{"formula": "wurtzite CdTe", "sg": "P63mc", "xc": "Stillinger-Weber (force field)", "unit cell volume (4 atoms) [Å³]": 135.9, "volume per atom [Å³]": 33.98}
{"formula": "LiSrTiH6", "sg": "F-43m", "xc": "DFT (PBEsol)", "unit cell volume [Å³]": 434.6, "number of atoms in the cell": 36}
{"formula": "Ca8Pd3Au2", "sg": "Cmmm", "xc": "DFT (r2SCAN)", "unit cell volume [Å³]": 714.5, "number of formula units Z": 2}
{"formula": "BaPbCa2Te4", "sg": "P4/mmm", "xc": "DFT (r2SCAN)", "unit cell volume (Z = 1) [Å³]": 291.6}
{"formula": "TiMoN2", "sg": "R-3m", "xc": "PET-OMAD-S (machine-learned potential)", "unit cell volume (hexagonal axes) [Å³]": 114.7, "number of formula units Z": 3}
{"formula": "C1b MnPtSn", "xc": "DFT (PBEsol)", "unit cell volume (Z = 4) [Å³]": 229.1}
{"formula": "TaPt3", "sg": "Pm-3m", "xc": "DFT (LDA)", "unit cell volume (4 atoms) [Å³]": 60.96}
{"formula": "In3GaSbN3", "sg": "Pm", "xc": "DFT (PBEsol)", "unit cell volume [Å³]": 140.2, "number of atoms in the cell": 8}
{"formula": "Nb2CAs MAX phase", "xc": "r²SCAN+D4", "unit cell volume (Z = 2) [Å³]": 114.2}
{"formula": "Ti2GaN", "sg": "R-3m", "xc": "DFT (PBEsol)", "unit cell volume (hexagonal axes) [Å³]": 152.3, "number of formula units Z": 3}
{"formula": "Ti3NbSi4", "sg": "Pmmm", "xc": "PET-MAD-S 1.6 (machine-learned potential)", "unit cell volume (Z = 1) [Å³]": 118.4, "volume per atom [Å³]": 14.80}
{"formula": "hexagonal nickel nitride", "xc": "PBE+rVV10L", "unit cell volume (8 atoms) [Å³]": 78.56}
{"formula": "Zr4FeNi", "sg": "I422", "xc": "vdW-DF3-opt2", "unit cell volume (12 atoms) [Å³]": 216.6, "volume per atom [Å³]": 18.05}
{"formula": "ZrIr2In", "sg": "I4/mmm", "xc": "HISS", "unit cell volume [Å³]": 134.1, "number of atoms in the cell": 8}
{"formula": "SrAu2SnS4", "sg": "I222", "xc": "DFT (PBEsol)", "unit cell volume [Å³]": 391.8, "number of atoms in the cell": 16}
{"formula": "L12 Cu3Al", "xc": "DFT (r2SCAN)", "unit cell volume [Å³]": 48.34, "number of atoms in the cell": 4}
{"formula": "TiZrTa2Ge2", "sg": "I4mm", "xc": "HSE12s", "unit cell volume [Å³]": 213.3, "number of atoms in the cell": 12}
{"formula": "SrLa3Rh8", "sg": "R3m", "xc": "DFT (r2SCAN)", "unit cell volume (hexagonal axes) [Å³]": 674.3, "number of formula units Z": 3}
{"formula": "chromium phosphide (CrP)", "sg": "P-6m2", "xc": "DFT (r2SCAN)", "unit cell volume (2 atoms) [Å³]": 24.18}
{"formula": "scandium(III) selenide (Sc2Se3)", "sg": "Fddd", "xc": "hybrid DFT (HSE06)", "unit cell volume (Z = 16) [Å³]": 1938}
{"formula": "HgPt3O6", "sg": "Cmmm", "xc": "r²SCANh", "unit cell volume (Z = 2) [Å³]": 235.6}
{"formula": "HfSSe", "sg": "P3m1", "xc": "PET-MAD-S 1.6+D3(BJ) (machine-learned potential)", "unit cell volume (3 atoms) [Å³]": 70.80}
{"formula": "Ru6SiP2", "sg": "P-62m", "xc": "DFT (r2SCAN)", "unit cell volume (9 atoms) [Å³]": 119.3}
{"formula": "InGaSbP", "sg": "R3m", "xc": "DFT (PBE)", "unit cell volume (hexagonal axes) [Å³]": 340.8, "number of formula units Z": 3, "volume per atom [Å³]": 28.40}